First-principles data

With revTPSS, we obtain for Bi$_{2}$RuAlO$_{6}$ (space group R-3) (remark: another spin order may be lower) a total spin moment of 1.01 μB per formula unit.
With r2SCAN+rVV10, we obtain for NaCu$_{2}$SbSe$_{4}$ (space group I-42m) a total magnetic moment per formula unit of 0.00 μ_B.